Computed values

Compound  Space group  Theory  Static powder d$_{eff}$ [pm/V]  Largest zero-frequency second-harmonic coefficient d for co-polarized fields [pm/V]
CuCdBS3  Cc  r²SCAN, static, by perturbation theory  23.15  33.64